Computed values

crystal	symmetry	method	result
zinc-blende BeSe	F-43m	PBEsol, with HSE06's band energies	acoustic phonons' share of the holes' resistance, to the nearest 5% 25 %; momentum relaxation time of holes 84 fs; hole mobility from full matrix elements, along the best axis 260 cm²/(V s); size of the Seebeck coefficient with 10¹⁸ holes per cm³, by that model 430 μV/K; holes' density-of-states mass on HSE06's bands 0.90 mₑ; weighted hole mobility, the mobility times the density-of-states mass to the power 3/2 220 cm²/(V s)
RbNbO3	P4mm, tetragonal	PBEsol, with HSE06's band energies	acoustic phonons' share of the holes' resistance, to the nearest 5% 10 %; momentum relaxation time of holes 4 fs; hole mobility along c, where the crystal is tetragonal, trigonal or hexagonal 0.0 cm²/(V s); hole mobility from full matrix elements, along the best axis 7 cm²/(V s); size of the Seebeck coefficient with 10¹⁸ holes per cm³, by that model 590 μV/K; holes' density-of-states mass on HSE06's bands 3.93 mₑ
NaCl-type BaO	-	PBEsol, with HSE06's band energies	acoustic phonons' share of the holes' resistance, to the nearest 5% 5 %; momentum relaxation time of holes 6 fs; hole mobility from full matrix elements, along the best axis 11 cm²/(V s); size of the Seebeck coefficient with 10¹⁸ holes per cm³, by that model 590 μV/K; holes' density-of-states mass on HSE06's bands 3.15 mₑ; weighted hole mobility, the mobility times the density-of-states mass to the power 3/2 62 cm²/(V s)
2H-MoS2	P63/mmc, hexagonal	PBEsol, with HSE06's band energies	acoustic phonons' share of the holes' resistance, to the nearest 5% 60 %; momentum relaxation time of holes 170 fs; hole mobility along c, where the crystal is tetragonal, trigonal or hexagonal 240 cm²/(V s); hole mobility from full matrix elements, along the best axis 500 cm²/(V s); size of the Seebeck coefficient with 10¹⁸ holes per cm³, by that model 400 μV/K; holes' density-of-states mass on HSE06's bands 0.71 mₑ